{"compound": "AuSb4Te7", "space_group": "P-3m1, no. 164", "method": "r²SCAN+rVV10", "energy above the convex hull [meV atom⁻¹]": 22, "cohesive energy of the solid [eV atom⁻¹]": 2.81, "electronic density of states at the Fermi level N(EF) [per eV per atom]": 0.29, "bare Sommerfeld coefficient [mJ/(mol K²)]": 8.0, "mass per unit volume [g/cm^3]": 7.05, "formation enthalpy with spin-orbit coupling [eV atom⁻¹]": -0.087}
{"compound": "Ag2GaBS4", "space_group": "I-4", "method": "PBEsol", "lowest zone-centre optic mode frequency (negative when imaginary) [cm⁻¹]": 31.42, "direction-averaged optical dielectric constant": 7.771, "linear CTE α_avg (300 K) [ppm/K]": 6.396, "mode-averaged Grüneisen parameter at T = 300 K": 0.843, "isobaric heat capacity at 300 K [J/(mol K)]": 171.68, "entropy (298.15 K) [J/(mol K)]": 236.24}
{"compound": "Hf2Ga3Al3", "space_group": "Pmmm", "method": "r2SCAN", "energy above the convex hull [meV atom⁻¹]": 63, "cohesive energy of the solid [eV atom⁻¹]": 4.39, "electronic density of states at the Fermi level N(EF) [per eV per atom]": 0.41, "bare Sommerfeld coefficient [mJ/(mol K²)]": 7.84, "mass per unit volume [g/cm^3]": 8.05, "formation enthalpy with spin-orbit coupling [eV atom⁻¹]": -0.384}
{"compound": "Sc2FePdC", "space_group": "P4/mmm", "method": "r2SCAN", "energy above the convex hull [meV atom⁻¹]": 50, "cohesive energy of the solid [eV atom⁻¹]": 5.44, "electronic density of states at the Fermi level N(EF) [per eV per atom]": 0.67, "bare Sommerfeld coefficient [mJ/(mol K²)]": 7.85, "mass per unit volume [g/cm^3]": 5.78}